Calculated properties

Formula	Symmetry	System	Method	Remark	Result
h-BN	P63/mmc	C on N's site next to Mg on B's site	HSE06	C_N–Mg_B(-2) has rearranged away from the named sites	spin magnetic moment in the -2 charge state 0 μ_B
alpha-quartz SiO2	-	pair made of an interstitial hydrogen atom and substitutional gallium on the silicon site (H_i–Ga_Si)	HSE06	-	spin magnetic moment in the +1 charge state 1 μ_B; spin magnetic moment in the 0 charge state 0 μ_B; spin magnetic moment in the -2 charge state 0 μ_B
wurtzite AlN	P63mc	C on N's site next to Ga on Al's site	HSE06	-	spin magnetic moment in the +1 charge state 2 μ_B; spin magnetic moment in the 0 charge state 1 μ_B; spin magnetic moment in the -1 charge state 0 μ_B
Si	-	pair made of an interstitial carbon atom and a gold substitutional (C_i–Au_Si)	HSE06	Au_Si–C_i can rearrange into a lower defect	spin magnetic moment in the -2 charge state 1 μ_B
monoclinic HfO2	P21/c	pair made of substitutional strontium on the hafnium site and substitutional fluorine on the oxygen site (Sr_Hf–F_O)	HSE06	-	spin magnetic moment in the -1 charge state 0 μ_B
InP	-	pair made of an indium monovacancy and substitutional carbon on the phosphorus site (V_In–C_P)	HSE06	C_P–v_In can rearrange into a lower defect	spin magnetic moment in the -3 charge state 1 μ_B
2H-WS2	P63/mmc	C on S's site next to O on S's site	HSE06	-	spin magnetic moment in the -2 charge state 0 μ_B
α-Al2O3	-	pair made of substitutional silicon on the aluminum site and substitutional gallium on the aluminum site (Si_Al–Ga_Al)	HSE06	some electrons of Ga_Al–Si_Al(-3) may be the host's own	spin magnetic moment in the -3 charge state 0 μ_B